Computed values

Within r2SCAN, NiPd6Au5 (Immm) is found to have a formation energy of -0.06 eV/atom.